Simulation summary

Sr4Ti4O11 (strontium titanium oxide) (space group #38), (100) face / r2SCAN / adsorption energy of whole CH4 in r2SCAN -0.21 eV
NiMn2S4 (nickel manganese sulfide) (space group #74), (110) face / r2SCAN / adsorption energy of whole CH4 in r2SCAN -0.07 eV